First-principles data

## Ca6Al7O16F (I-42d)
r2SCAN results
unit cell volume (120 atoms): 1709 Å³
volume per atom: 14.24 Å³

## ilmenite-type ZnSiO3 (R-3)
PBEsol results
unit cell volume (hexagonal axes, 30 atoms): 271.0 Å³

## ZrPtPdAu (Pmmm)
vdW-DF-cx results
unit cell volume: 66.89 Å³
number of formula units Z: 1
volume per atom: 16.72 Å³

## CoCu2Sn2 (P-6m2)
SOGGA results
unit cell volume (5 atoms): 78.30 Å³

## TiVPbC (P-3m1)
PBEsol results
volume of the conventional unit cell: 116.6 Å³
number of formula units Z: 2

## Ta2Nb4AsP5 (Cm)
r2SCAN results
cell volume: 387.2 Å³
number of formula units Z: 2

## MgBeZn2S4 (P3m1)
LC-ωPBE results
volume of the conventional unit cell (8 atoms): 148.9 Å³

## NaGaS2 (P-3m1)
r2SCAN results
unit-cell volume: 73.88 Å³
number of formula units Z: 1

## La2AgGa3 (Fmmm)
r2SCAN results
unit-cell volume (Z = 8): 1163 Å³

## Ga2Te5 (P-1)
r2SCAN+D3(BJ) results
unit cell volume (7 atoms): 224.4 Å³

## Sc3UCo6Ge2 (P3m1)
HSE06 results
cell volume (12 atoms): 166.0 Å³

## Ba2RhGe (R3m)
r2SCAN+rVV10 results
unit cell volume (hexagonal axes, 12 atoms): 433.6 Å³

## K2ThO3 (C2/m)
r2SCAN results
volume of the conventional unit cell (Z = 4): 446.2 Å³

## Li2HfO3 (C2/c)
r2SCAN results
conventional cell volume: 238.3 Å³
number of atoms in the cell: 24

## MoGa (Cmcm)
r2SCAN+rVV10 results
unit cell volume: 119.1 Å³
number of atoms in the cell: 8
volume per atom: 14.89 Å³

## CrHfAs2 (P-3m1)
PET-OMat-S (machine-learned potential) results
volume of the unit cell (Z = 1): 73.88 Å³